Computed values

a learned potential, harmonic, on a structure that the potential relaxed and DFT didn't gives Mg3B5H21 in Cc a zero-point energy from a machine-learned potential of 203.1 meV/atom and a vibrational entropy at 298 K from a machine-learning potential of 299 J/(mol K).